DFT results

[DFT-r2SCAN] orthorhombic PdNi₄ [Immm]: volume = 11.5 Å³/atom
[HISS] monoclinic Ge₃Si₆C [Cm], -1.5% strain applied along the [001] axis: volume = 18.3 Å³/atom
[DFT-PBEsol] orthorhombic GaAlPd₅Ca [Cmcm]: volume = 15.5 Å³/atom
[DFT-r2SCAN] Ca5AgO6 [C2/m]: volume = 13.6 Å³/atom